{"formula": "gamma′-GaSe", "sg": "R-3m", "xc": "r2SCAN+rVV10", "unit cell volume (hexagonal axes, 12 atoms) [Å³]": 295.2, "volume per atom [Å³]": 24.60}
{"formula": "Bi2CdSn", "sg": "I-42d", "xc": "r2SCAN+rVV10", "cell volume V (16 atoms) [Å³]": 600.3}
{"formula": "CSiSn6", "sg": "P3m1", "xc": "LDA", "conventional cell volume [Å³]": 212.1, "number of formula units Z": 1}
{"formula": "AlSiY", "sg": "Cmcm", "xc": "HSE06", "cell volume V [Å³]": 262.0, "number of formula units Z": 4, "volume per atom [Å³]": 21.84}
{"formula": "Br2HfN2Ti", "sg": "P21/m", "xc": "SevenNet-0+D3(BJ) (machine-learned potential)", "unit cell volume [Å³]": 231.9, "number of formula units Z": 2, "volume per atom [Å³]": 19.33}
{"formula": "Se6SnVZr", "sg": "P3m1", "xc": "r2SCAN+rVV10", "unit cell volume (Z = 1) [Å³]": 217.9}
{"formula": "GaZr3", "sg": "P63/mmc", "xc": "PBEsol", "cell volume V [Å³]": 159.5, "number of formula units Z": 2}
{"formula": "GaIn2P3", "sg": "Imm2", "xc": "PET-MAD-S 1.6 (machine-learned potential)", "cell volume [Å³]": 285.3, "number of atoms in the cell": 12}
{"formula": "Mg6O8Si", "sg": "Fm-3m", "xc": "r²SCAN", "volume of the conventional unit cell [Å³]": 573.0, "number of formula units Z": 4}
{"formula": "PbH2GeO4", "sg": "I-42d", "xc": "SevenNet-l3i5 (machine-learned potential)", "cell volume (32 atoms) [Å³]": 386.0}
{"formula": "Cl6Cs2InRb3", "sg": "C2/m", "xc": "r2SCAN+rVV10", "conventional cell volume [Å³]": 877.7, "number of atoms in the cell": 24}
{"formula": "iron", "sg": "I4/mmm", "xc": "PBE", "conventional cell volume (2 atoms) [Å³]": 21.53}
{"formula": "N3PSi", "sg": "Pmn21", "xc": "r²SCAN", "unit cell volume [Å³]": 222.8, "number of atoms in the cell": 20}
{"formula": "B3InN4", "sg": "Amm2", "xc": "rVV10", "conventional cell volume (32 atoms) [Å³]": 376.2}
{"formula": "Co3FeSn4", "sg": "Im-3m", "xc": "SevenNet-0 (machine-learned potential)", "volume of the unit cell [Å³]": 246.9, "number of formula units Z": 2}
{"formula": "GeNi3Te2", "sg": "P63/mmc", "xc": "vdW-DF3-opt2", "unit-cell volume [Å³]": 216.6, "number of formula units Z": 2, "volume per atom [Å³]": 18.05}
{"formula": "Bi2CuU", "sg": "P4/nmm", "xc": "LDA", "remark": "not the ground state", "unit-cell volume (8 atoms) [Å³]": 181.6}
{"formula": "AlAsIn2N2", "sg": "Imm2", "xc": "r2SCAN+SOC", "volume of the unit cell [Å³]": 206.5, "number of atoms in the cell": 12}
{"formula": "Cd6Se5Te", "sg": "P31m", "xc": "PET-MAD-S 1.6 (machine-learned potential)", "unit-cell volume (12 atoms) [Å³]": 358.4}
{"formula": "Ga4Mn", "sg": "Im-3m", "xc": "RPBE", "unit cell volume [Å³]": 180.6, "number of formula units Z": 2, "volume per atom [Å³]": 18.06}
{"formula": "OsNi5", "sg": "Cmmm", "xc": "MACE-MPA-0 (machine-learned potential)", "volume of the conventional unit cell [Å³]": 138.7, "number of formula units Z": 2, "volume per atom [Å³]": 11.56}
{"formula": "ZrPd2Ag", "sg": "P4/mmm", "xc": "r²SCAN", "cell volume V (4 atoms) [Å³]": 68.77}
{"formula": "Mg4As2Se", "sg": "P-6m2", "xc": "PBEsol", "unit cell volume (Z = 1) [Å³]": 189.5}
{"formula": "InTa3", "sg": "P4/mmm", "xc": "HSE06", "cell volume (4 atoms) [Å³]": 74.78}
{"formula": "CaNbSn", "sg": "I4/mmm", "xc": "PBEsol", "unit cell volume (12 atoms) [Å³]": 287.5}
{"formula": "In2Ga2N3As", "sg": "Pm", "xc": "PBE", "unit cell volume (Z = 1) [Å³]": 132.0, "volume per atom [Å³]": 16.50}
{"formula": "neodymium diselenide", "sg": "P21/c", "xc": "r2SCAN+rVV10", "cell volume V [Å³]": 297.0, "number of atoms in the cell": 12, "volume per atom [Å³]": 24.75}
{"formula": "Cu4NbTi4W3", "sg": "Pmm2", "xc": "PBEsol", "unit-cell volume (Z = 1) [Å³]": 174.0}
{"formula": "Cs2PdI6", "sg": "I4/mmm", "xc": "PET-OMat-S (machine-learned potential)", "unit cell volume [Å³]": 803.0, "number of atoms in the cell": 18, "volume per atom [Å³]": 44.61}
{"formula": "lanthanum monochloride", "sg": "R-3m", "xc": "r2SCAN+rVV10", "volume of the unit cell (hexagonal axes) [Å³]": 396.2, "number of formula units Z": 6}
{"formula": "LiPd7", "sg": "Fm-3m", "xc": "r²SCAN", "unit-cell volume (Z = 4) [Å³]": 470.6, "volume per atom [Å³]": 14.71}
{"formula": "GaPtTi", "sg": "P63/mmc", "xc": "r²SCAN", "volume of the unit cell [Å³]": 91.25, "number of atoms in the cell": 6, "volume per atom [Å³]": 15.21}